First-principles data

We ran r2SCAN+rVV10 on Ag2Cd5In4Se12 (space group I-4) and found that its cell volume per atom is 28.2 Å³ per atom.
We ran r²SCAN on Ba2CrO4 (space group Pnma) and found that its Js is 0.00 T and its energy of the lowest non-ferromagnetic order relative to the ferromagnetic state is -1 meV per magnetic atom.
When rock-salt TiC (space group #225) is calculated with PBEsol, the density of states within about 0.2 eV of the Fermi energy is 0.150 states/eV per atom and the avg. Fermi velocity vF is 5.642 10⁵ m/s.
When zinc-blende BAs (under biaxial strain of +2.4% in the (001) plane) is calculated with PBEsol, the isotropic Poisson ratio (VRH) is 0.127, the isotropic aggregate VP is 7.491 km s⁻¹, the polycrystalline shear wave velocity is 4.896 km s⁻¹ and the θD from elastic constants is 660.7 K. Measurements on unstrained BAs (cubic, F-43m) find a Poisson's ratio of 0.22. Measurements on unstrained BAs (zincblende, F-43m) find a Debye temperature of 800 K.
We ran r²SCAN on CuFe5O8 (space group #166) and found that its crystal density is 5.37 g/cm³, its cohesive energy of the solid is 5.09 eV/atom and its N(EF) is 0.428 per eV per atom.
We ran r²SCAN on TlCuHfS3 (space group #63) (remark: without LO-TO splitting) and found that its highest phonon wavenumber at q = 0 (without LO–TO splitting) is 347 1/cm.
When Hf4ZrO10 (space group #166) is calculated with r²SCAN, the bulk modulus K is 268 GPa.
When ZrRuN (space group #129) is calculated with PBE (remark: doubtful: it includes the strain energy of another functional's geometry), the formation energy from the elements is 0.09 eV/atom.
We ran LDA on Li (space group Fm-3m) (+2.4% biaxial strain in the (110) plane) (remark: doubtful) and found that its energy difference ΔE with respect to the unstrained lattice is 1.131 meV/atom.
When a neutral Ta vacancy in TaNbN (space group P31m) (27-atom cell, from the pure elements) is calculated with PBEsol, the formation enthalpy is 3.08 eV.
When LuRu (space group Pm-3m) is calculated with LDA, the crystal density is 13.37 g/cm³ and the N(EF) is 0.96 per eV per atom.
When Ti3AlC (space group Pm-3m) is calculated with PET-OMAD-S (machine-learned potential), the isotropic aggregate VP is 7.965 km s⁻¹, the polycrystalline shear wave velocity is 4.636 km s⁻¹ and the θD from elastic constants is 632.5 K.
When LiCr2F6 (space group #102) is calculated with r2SCAN+U, the maximum local magnetic moment is 3.10 μ_B, the Js is 0.00 T and the energy of the lowest non-ferromagnetic order relative to the ferromagnetic state is -1 meV per magnetic atom.
We ran HSE06 with spin-orbit coupling on alpha-NaFeO2-type SrHfN2 and found that its Eg,dir − Eg (HSE06+SOC) is 0.64 eV and its HSE06 band gap reduction due to spin-orbit coupling is 0.06 eV.
We ran r²SCAN on ZnBr3Cl (space group #15) and found that its ion-clamped dielectric constant is 3.92.
When Cs2KSbF6 (space group R3m) is calculated with HSE06, the calculated minimum direct band gap is 5.67 eV.
When ThCr2Si2-type TlCo2S2 is calculated with PBE, the crystal density is 7.04 g/cm³, the decomposition energy (negative if stable) is 61 meV/atom, the cohesive energy of the solid is 3.99 eV/atom and the N(EF) is 0.61 per eV per atom.
When SbAsTe3 (space group #164) is calculated with r2SCAN with spin-orbit coupling, the electronic band gap Eg at the r²SCAN+SOC level is 0.14 eV.
We ran PBEsol on CdO (space group #225) and found that its bulk modulus K is 146 GPa. Experiment gives it a bulk modulus of 148 GPa (monteponite, isothermal).
We ran r2SCAN+rVV10 on Bi2TeSe2 (space group #164) and found that its magnetic moment per atom is 0.00 Bohr magnetons per atom.
When a freestanding sheet of SnSSe (space group #12) (3 monolayers) is calculated with LDA, the energy of cleavage is 0.21 J m-2.
We ran PBEsol on BAl2As3 (space group #44) and found that its lowest zone-center optical phonon frequency (negative if imaginary) is 88.78 1/cm, its κl,avg (300 K) is 53.04 W/m·K and its isotopically pure lattice thermal conductivity κ_pure at room temperature, averaged over x, y and z is 53.19 W/m·K.
We ran r²SCAN on UNi3B2 (space group #191) and found that its crystal density is 10.88 g/cm³, its cohesive energy of the solid is 5.60 eV/atom and its N(EF) is 0.98 per eV per atom.
When Li2Al (space group #216) is calculated with r²SCAN, the formation energy from the elements is 0.08 eV/atom.
When Mo4TcP5 (space group #187) is calculated with PBEsol, the magnetic moment per atom is 0.00 Bohr magnetons per atom.
When MgVF6 (space group #2) is calculated with r2SCAN+U fit to orders, Monte Carlo, the TC (energy-mapping method) is 2 K.
We ran r²SCAN on tetragonal CoSe and found that its crystal density is 5.75 g/cm³, its decomposition energy (negative if stable) is 86 meV/atom, its cohesive energy of the solid is 3.84 eV/atom and its N(EF) is 0.47 per eV per atom. Experimentally, CoSe (P63/mmc) has a density of 7.65 g/cm³ (288 to 298 K) and a cohesive energy of 721 kJ/mol (heats of formation).
When zinc-blende AlAs (at 1 GPa) is calculated with r²SCAN, the directionally averaged hole effective mass (harmonic mean) is 0.270 m_0.
We ran VASP (PBEsol) on ZnO, doped with 10^18 cm⁻³ Li, grown at 1300 °C with anion share 1 and 10^0 bar of hydrogen, annealed at 800 °C (remark: hydrogen from H2 or its compound with the anion, whichever gives it the lower chemical potential) and found that its Fermi level at room temperature is 0.173 eV, its acceptor level measured from the valence-band edge is 0.234 eV, its compensating charge density (log10 of the value in cm⁻³) is 12.3, its common logarithm of the solubility per cubic centimeter is 21.48 and its supersaturation of the dopant is -1.62 eV.
We ran r²SCAN on DyCoSi3 (10-11) (space group #187) (spin-paired calculation) and found that its γ_surf is 1.69 J m-2.
We ran PBE on Sr2MoO5 (space group #12) and found that its magnetic moment per atom is 0.00 Bohr magnetons per atom.
We ran r²SCAN on Li5AlB4 (space group R-3m) and found that its calculated energy band gap is 0.00 eV.